First-principles data

With VASP (HSE06 on PBE+U geometries), we obtain for arsenic in Al9Ga27N36 a trap energy measured from the top of the valence band of 0.7232 eV, a temperature of the DLTS peak of 360 K, an energy of the luminescence band of 2.74 eV and an electron radiative capture coefficient of 5.76 10⁻¹³ cm³/s.